Simulation summary

| formula | space group | theory | volume [Å³ per atom] |
|---|---|---|---|
| CaBiZnVO₆ | P2₁/m | DFT (r2SCAN) | 14.6 |